DFT results

| Compound | Space group | Method | Remark | Result |
|---|---|---|---|---|
| HfVO4 | No. 65 | GGA-PBEsol | - | unit cell volume (Z = 2) 132.5 Å³ |
| Ti6Ga2O | No. 225 | r²SCAN | - | unit cell volume (Z = 4) 529.7 Å³; volume per atom 14.72 Å³ |
| Ba4Pd3Si16As4 | No. 218 | r²SCAN | - | unit cell volume (54 atoms) 1142 Å³ |
| HfTaZnGa | No. 119 | PET-OMAD-S (machine-learned potential) | - | unit cell volume 132.4 Å³; number of formula units Z 2; volume per atom 16.55 Å³ |
| AgGaSe2 | No. 115 | GGA-PBEsol | - | unit cell volume 97.23 Å³; number of atoms in the cell 4 |
| BaGdPd4Si4 | No. 123 | r²SCAN | - | unit cell volume 191.6 Å³; number of formula units Z 1 |
| Mg2LaNi | Cmcm | GGA-PBEsol | - | unit cell volume 345.2 Å³; number of atoms in the cell 16 |
| SrScCl5 | P-1 | r²SCAN | - | unit cell volume (Z = 2) 403.2 Å³ |
| MgSc2CAs | No. 123 | SevenNet-0 (machine-learned potential) | - | unit cell volume 84.93 Å³; number of atoms in the cell 5 |
| NiCo3Si8 | No. 65 | r²SCAN | - | unit cell volume 301.4 Å³; number of atoms in the cell 24 |
| Y2PtSi3 | Fmmm | r²SCAN | - | unit cell volume 936.5 Å³; number of atoms in the cell 48; volume per atom 19.51 Å³ |
| InCl | No. 139 | r2SCAN+rVV10 | - | unit cell volume (Z = 4) 262.7 Å³ |
| MnFe2CoNi2 | P2/m | GGA-PBE | - | unit cell volume (6 atoms) 70.14 Å³ |
| NbSe3 | P21/m | r²SCAN | - | unit cell volume 176.6 Å³; number of formula units Z 2 |
| CsKLi2Se2 | No. 99 | r²SCAN | - | unit cell volume 165.1 Å³; number of formula units Z 1 |
| In2B3N4As | No. 44 | rev-vdW-DF2 | - | unit cell volume 232.3 Å³; number of atoms in the cell 20 |
| Sc3Zr5Ti | No. 189 | GGA-PBEsol | - | unit cell volume (9 atoms) 193.8 Å³ |
| Na2Ru2O7 | No. 46 | r²SCAN | - | unit cell volume (Z = 4) 521.0 Å³ |
| AlBr3 | No. 14 | PET-MAD (a learned potential that was trained on r2SCAN), at its own relaxed structure and not DFT's | - | unit cell volume 566.1 Å³; number of formula units Z 4 |
| AgCuBi | No. 107 | MS-PBEl | - | unit cell volume 117.7 Å³; number of atoms in the cell 6 |
| ordered Hf0.75Ti0.25S2 | No. 12 | AM05 | - | unit cell volume (24 atoms) 497.8 Å³ |
| Cs6AgAu3I2 | C2 | SevenNet-l3i5 (machine-learned potential) | - | unit cell volume (24 atoms) 1307 Å³ |
| MgTa2O6 | No. 12 | HSE | doubtful: the cells may differ in a second way, such as a distortion that only some of them made, so their differences needn't come from the stated change | unit cell volume (18 atoms) 222.9 Å³; volume per atom 12.38 Å³ |
| CaScS2 | No. 166 | rev-vdW-DF2 | - | unit cell volume (hexagonal axes) 236.9 Å³; number of atoms in the cell 12; volume per atom 19.74 Å³ |
| ZrNbFe2As2 | Pmn21 | GGA-PBEsol | - | unit cell volume 169.8 Å³; number of atoms in the cell 12 |
| HgZn5Te6 | No. 8 | r²SCAN | - | unit cell volume (Z = 2) 710.3 Å³ |
| CsTaSe3 | No. 186 | r²SCAN | - | unit cell volume (Z = 2) 316.0 Å³ |
| NaAuTe | No. 129 | GGA-PBE | - | unit cell volume (6 atoms) 155.2 Å³ |
| TaWSi2C4 | No. 156 | r2SCAN+SOC | - | unit cell volume 94.71 Å³; number of atoms in the cell 8 |
| La16Mg3Ni4Al | No. 160 | r²SCAN | - | unit cell volume (hexagonal axes) 2154 Å³; number of formula units Z 3 |
| ordered Hf0.5Ti0.5Si | No. 11 | GGA-PBEsol | - | unit cell volume (8 atoms) 125.8 Å³ |
| ZnInAl3 | No. 8 | PET-MAD-S 1.6 (machine-learned potential) | - | unit cell volume (10 atoms) 190.7 Å³ |